Calculated properties

crystal & space group & method & result \\
\hline
Zn2GaAl6 & C2/m & DFT (r2SCAN) & energy above hull 105 meV/atom; cohesive energy 2.93 eV/atom; states at Fermi level 0.36 per eV per atom; unenhanced Sommerfeld coefficient 7.56 mJ/(mol K²); density 4.08 g/cm³ \\
La₃RhSn & Amm2, No. 38 & DFT (r2SCAN) & energy above hull 65 meV/atom; cohesive energy 4.85 eV/atom; states at Fermi level 0.53 per eV per atom; unenhanced Sommerfeld coefficient 6.30 mJ/(mol K²); density 6.88 g/cm³; formation energy with spin-orbit coupling -0.748 eV/atom \\
Ca₂PdZn₂P₃ & P6₃/mmc, No. 194 & DFT (r2SCAN) & energy above hull 12 meV/atom; cohesive energy 3.61 eV/atom; states at Fermi level 0.17 per eV per atom; unenhanced Sommerfeld coefficient 3.20 mJ/(mol K²); density 4.39 g/cm³ \\
Sr₂SnGe & P2₁/m, No. 11 & DFT (r2SCAN) & energy above hull 14 meV/atom; cohesive energy 3.43 eV/atom; states at Fermi level 0.33 per eV per atom; unenhanced Sommerfeld coefficient 3.08 mJ/(mol K²); density 4.78 g/cm³; formation energy with spin-orbit coupling -0.745 eV/atom \\
MnPd₇ & Fm3̄m, No. 225 & DFT (r2SCAN) & energy above hull 0.0 meV/atom; cohesive energy 4.19 eV/atom; states at Fermi level 1.10 per eV per atom; unenhanced Sommerfeld coefficient 20.64 mJ/(mol K²); density 11.13 g/cm³ \\
Ba3PdP & P21/c & r2SCAN+rVV10 & energy above hull 33 meV/atom; cohesive energy 3.77 eV/atom; states at Fermi level 0.38 per eV per atom; unenhanced Sommerfeld coefficient 4.50 mJ/(mol K²); density 5.22 g/cm³ \\
Sc₂Ir₅P₂ & P4/mmm, No. 123 & DFT (r2SCAN) & energy above hull 0.0 meV/atom; cohesive energy 6.58 eV/atom; states at Fermi level 0.33 per eV per atom; unenhanced Sommerfeld coefficient 6.93 mJ/(mol K²); density 13.66 g/cm³; formation energy with spin-orbit coupling -0.953 eV/atom \\
KAc2IrO6(O2) & P2/m & DFT (r2SCAN) & energy above hull 67 meV/atom; cohesive energy 5.18 eV/atom; states at Fermi level 0.26 per eV per atom; unenhanced Sommerfeld coefficient 7.3 mJ/(mol K²); density 7.71 g/cm³; formation energy with spin-orbit coupling -2.036 eV/atom \\
Y₄AuC₂Sb & P6̄m2, No. 187 & DFT (r2SCAN) & energy above hull 111 meV/atom; cohesive energy 5.42 eV/atom; states at Fermi level 0.46 per eV per atom; unenhanced Sommerfeld coefficient 8.72 mJ/(mol K²); density 6.80 g/cm³; formation energy with spin-orbit coupling -0.716 eV/atom \\
Ta₂RuPt₆ & C2/m, No. 12 & DFT (r2SCAN) & energy above hull 70 meV/atom; cohesive energy 6.87 eV/atom; states at Fermi level 0.56 per eV per atom; unenhanced Sommerfeld coefficient 11.88 mJ/(mol K²); density 19.51 g/cm³; formation energy with spin-orbit coupling -0.601 eV/atom \\
Ni₃Pt₂B₂ & C2/m, No. 12 & DFT (r2SCAN) & energy above hull 35 meV/atom; cohesive energy 5.62 eV/atom; states at Fermi level 0.42 per eV per atom; unenhanced Sommerfeld coefficient 6.93 mJ/(mol K²); density 13.33 g/cm³; formation energy with spin-orbit coupling -0.229 eV/atom \\
Zr₄MoC₅ & R3̄m, No. 166 & DFT (r2SCAN) & energy above hull 53 meV/atom; cohesive energy 7.43 eV/atom; states at Fermi level 0.24 per eV per atom; unenhanced Sommerfeld coefficient 5.6 mJ/(mol K²); density 6.96 g/cm³ \\
Y₅Ru₂Rh & I4/mcm, No. 140 & DFT (r2SCAN) & energy above hull 42 meV/atom; cohesive energy 5.25 eV/atom; states at Fermi level 0.53 per eV per atom; unenhanced Sommerfeld coefficient 10.00 mJ/(mol K²); density 6.56 g/cm³ \\
Pd₂ZnSi₂ & C2/m, No. 12 & DFT (r2SCAN) & energy above hull 87 meV/atom; cohesive energy 4.16 eV/atom; states at Fermi level 0.29 per eV per atom; unenhanced Sommerfeld coefficient 3.40 mJ/(mol K²); density 6.95 g/cm³ \\
SrIrPdGa2 & P4/nmm & DFT (r2SCAN) & energy above hull 33 meV/atom; cohesive energy 4.43 eV/atom; states at Fermi level 0.41 per eV per atom; unenhanced Sommerfeld coefficient 4.80 mJ/(mol K²); density 8.96 g/cm³; formation energy with spin-orbit coupling -0.676 eV/atom \\
La₂Ir₄CuGa₃ & P4̄m2, No. 115 & DFT (r2SCAN) & energy above hull 43 meV/atom; cohesive energy 5.57 eV/atom; states at Fermi level 0.41 per eV per atom; unenhanced Sommerfeld coefficient 9.7 mJ/(mol K²); density 11.78 g/cm³; formation energy with spin-orbit coupling -0.676 eV/atom \\
V2WSe6 & C2/m & r2SCAN+rVV10 & energy above hull 88 meV/atom; cohesive energy 4.52 eV/atom; states at Fermi level 0.26 per eV per atom; unenhanced Sommerfeld coefficient 5.40 mJ/(mol K²); density 6.75 g/cm³; formation energy with spin-orbit coupling -0.683 eV/atom \\
Ca2MnPt7P3 & I-4m2 & DFT (r2SCAN) & energy above hull 0.0 meV/atom; cohesive energy 5.38 eV/atom; states at Fermi level 0.31 per eV per atom; unenhanced Sommerfeld coefficient 9.4 mJ/(mol K²); density 12.13 g/cm³; formation energy with spin-orbit coupling -0.940 eV/atom \\
Zr2NiAl & P-1 & DFT (r2SCAN) & energy above hull 56 meV/atom; cohesive energy 5.37 eV/atom; states at Fermi level 0.72 per eV per atom; unenhanced Sommerfeld coefficient 6.76 mJ/(mol K²); density 6.22 g/cm³ \\
VMoB₄ & Immm, No. 71 & DFT (r2SCAN) & energy above hull 94 meV/atom; cohesive energy 6.36 eV/atom; states at Fermi level 0.42 per eV per atom; unenhanced Sommerfeld coefficient 5.88 mJ/(mol K²); density 6.36 g/cm³ \\
Ca₂Rh₃Si₅ & C2/c, No. 15 & DFT (r2SCAN) & energy above hull 7 meV/atom; cohesive energy 5.23 eV/atom; states at Fermi level 0.28 per eV per atom; unenhanced Sommerfeld coefficient 6.5 mJ/(mol K²); density 5.35 g/cm³ \\
RhPdSn & P6₃/mmc, No. 194 & DFT (r2SCAN) & energy above hull 19 meV/atom; cohesive energy 4.71 eV/atom; states at Fermi level 0.36 per eV per atom; unenhanced Sommerfeld coefficient 2.55 mJ/(mol K²); density 11.17 g/cm³; formation energy with spin-orbit coupling -0.439 eV/atom \\
EuMgNi₂Ge₂ & P3̄m1, No. 164 & DFT (r2SCAN) & energy above hull 5 meV/atom; cohesive energy 4.03 eV/atom; states at Fermi level 0.59 per eV per atom; unenhanced Sommerfeld coefficient 8.40 mJ/(mol K²); density 6.98 g/cm³ \\
PtAl₈ & I4/mmm, No. 139 & DFT (r2SCAN) & energy above hull 94 meV/atom; cohesive energy 4.06 eV/atom; states at Fermi level 0.40 per eV per atom; unenhanced Sommerfeld coefficient 8.46 mJ/(mol K²); density 4.89 g/cm³; formation energy with spin-orbit coupling -0.229 eV/atom \\
Ba3Pu2MoO9 & P2/m & DFT (r2SCAN) & energy above hull 44 meV/atom; cohesive energy 5.98 eV/atom; states at Fermi level 0.20 per eV per atom; unenhanced Sommerfeld coefficient 7.0 mJ/(mol K²); density 7.97 g/cm³; formation energy with spin-orbit coupling -3.084 eV/atom \\
CrCoRuSi & F4̄3m, No. 216 & DFT (r2SCAN) & energy above hull 84 meV/atom; cohesive energy 5.13 eV/atom; states at Fermi level 0.49 per eV per atom; unenhanced Sommerfeld coefficient 4.64 mJ/(mol K²); density 8.35 g/cm³ \\
V₄Ir₅Ga & P4/mmm, No. 123 & DFT (r2SCAN) & energy above hull 31 meV/atom; cohesive energy 6.27 eV/atom; states at Fermi level 0.61 per eV per atom; unenhanced Sommerfeld coefficient 14.4 mJ/(mol K²); density 14.89 g/cm³; formation energy with spin-orbit coupling -0.547 eV/atom \\
Pd₄Pt₅In₄ & I4/m, No. 87 & DFT (r2SCAN) & energy above hull 48 meV/atom; cohesive energy 4.66 eV/atom; states at Fermi level 0.38 per eV per atom; unenhanced Sommerfeld coefficient 11.6 mJ/(mol K²); density 14.38 g/cm³; formation energy with spin-orbit coupling -0.447 eV/atom \\
Cu3Au2Ge & Cmmm & DFT (r2SCAN) & energy above hull 74 meV/atom; cohesive energy 3.70 eV/atom; states at Fermi level 0.28 per eV per atom; unenhanced Sommerfeld coefficient 4.02 mJ/(mol K²); density 12.67 g/cm³; formation energy with spin-orbit coupling 0.024 eV/atom \\
Mg₂Cu₃In₃ & P6₃/mcm, No. 193 & DFT (r2SCAN) & energy above hull 88 meV/atom; cohesive energy 2.82 eV/atom; states at Fermi level 0.28 per eV per atom; unenhanced Sommerfeld coefficient 5.28 mJ/(mol K²); density 6.55 g/cm³ \\
Sc₄Ru₃Ga & R3̄m, No. 166 & DFT (r2SCAN) & energy above hull 7 meV/atom; cohesive energy 5.38 eV/atom; states at Fermi level 0.49 per eV per atom; unenhanced Sommerfeld coefficient 9.20 mJ/(mol K²); density 6.84 g/cm³ \\
La4MgZn2Ga & R-3m & DFT (r2SCAN) & energy above hull 33 meV/atom; cohesive energy 3.25 eV/atom; states at Fermi level 1.09 per eV per atom; unenhanced Sommerfeld coefficient 20.48 mJ/(mol K²); density 5.84 g/cm³ \\